First-principles data

Task: estimate the DFT (r2SCAN) result for K2Ge4O7 in P-3m1.
Answer: electron mass (in the ab plane) 0.72 m_e and electron mass (along c) 1.0 m_e

Q: What does PBEsol+DMFT give for VS2 in R-3m (-1.6% biaxial strain in the (0001) plane)?
A: The largest lasting moment of a d shell in the paramagnet is 0.338 μB, the largest instantaneous moment of a d shell is 1.812 μB and the mass enhancement of the quasiparticles is 1.339.

Q: What does r²SCAN with spin–orbit coupling give for hexagonal ZnMoN2 (zinc molybdenum nitride) in P6_3mc, No. 186 (remark: The undoped crystal's own electrons and holes change the coefficient by 10 μV/K or more up to 10¹⁹ per cm³ at 300 K, up to 10²⁰ at 600 K and up to 10²⁰ at 900 K, and the second set's often at heavier doping and lower temperature too. Those values, of which some even have their sign reversed, hang on the gap, and on giving electrons and holes the same relaxation time. r2SCAN usually makes a gap too narrow. HSE06 gives these bands a gap of 0.53 eV)?
A: The undoped Seebeck coefficient (a, 300 K) is -53 μV/K, the undoped Seebeck coefficient (a, 600 K) is -56 μV/K, the undoped Seebeck coefficient (a, 900 K) is -51 μV/K, the undoped Seebeck coefficient (c, 600 K) is -147 μV/K and the undoped Seebeck coefficient (c, 900 K) is -140 μV/K.

Q: What does MACE-MPA-0 (machine-learned potential) give for tetragonal V-Rh-In compound VRh6In in P4/mmm, No. 123?
A: The lowest optical phonon at the zone centre (negative if imaginary) is 96.82 cm⁻¹.

Q: What does r²SCAN+SOC give for rhombohedral Nb2VWC3 (niobium vanadium tungsten carbide) in R3m, No. 160?
A: The density of states within about 0.4 eV of the Fermi level is 0.389 states/eV per atom.

Task: estimate the DFT (r2SCAN) result for hexagonal ErNiP (erbium nickel phosphide) in P6_3/mmc, No. 194.
Answer: resistivity times mean free path along worst axis 17.5 ×10⁻¹⁶ Ω m²

Task: estimate the vdW-DF3-opt1 result for hexagonal VNiSi (vanadium nickel silicide) in P6_3/mmc, No. 194.
Answer: calculated band gap 0.00 eV

Task: estimate the r²SCAN+rVV10 result for Rb6I2BrCl3 in C2/m.
Answer: electron mass (at 21° from [10−1]) 0.39 m_e and electron mass (across that direction) 0.41 m_e

Task: estimate the GW (G₀W₀@PBE) result for chalcopyrite-type CuPN2.
Answer: calculated band gap 2.61 eV

Task: estimate the r²SCAN+U result for trigonal Ba3Fe3NbSi2O14 in P321, No. 150.
Answer: net moment 0.22 μB per atom

Task: estimate the r²SCAN+rVV10 result for rhombohedral RbKHg2Br6 (rubidium potassium mercury bromide) in R3, No. 146.
Answer: field gradient Vzz (Rb) 2.28 ×10²¹ V/m², field gradient's asymmetry (Rb) 0.00, quadrupole coupling size (Rb) 7.35 MHz, highest NQR line (Rb) 3.67 MHz, field gradient Vzz (K) 0.90 ×10²¹ V/m² and field gradient's asymmetry (K) 0.00

Q: What does DFT (r2SCAN) give for rhombohedral BiCd2SbO6 in R3, No. 146?
A: The energy above hull is 25 meV/atom, the cohesive energy is 3.80 eV/atom, the density is 7.84 g/cm³ and the formation energy with spin-orbit coupling is -1.343 eV/atom.

Q: What does derived from displacements and Berry phases for the dielectric response (r²SCAN+U) give for monoclinic Ni2V2O7 (nickel vanadium oxide) in P2_1/c, No. 14?
A: The mean frequency of the polar vibrations is 353 cm⁻¹.

Task: estimate the r²SCAN+rVV10 result for AuAsS in Pca21 (at 300 K).
Answer: lattice thermal conductivity (a) 1.9 W/(m K), lattice thermal conductivity (b) 20 W/(m K) and lattice thermal conductivity (c) 17 W/(m K)

Q: What does DFT (r2SCAN) give for monoclinic Pd-Cu-Ga compound Pd3Cu2Ga4 in C2/m, No. 12?
A: The volume is 14.2 Å³ per atom.

Task: estimate the r²SCAN with HSE06 band edges result for interstitial Al in 4H-AlN in P63mc (in the growth that favours it most) (remark: further charges may be stable).
Answer: formation energy with Fermi level at valence band top (charge +3) -3.26 eV and formation energy with Fermi level at valence band top (charge +1) 4.91 eV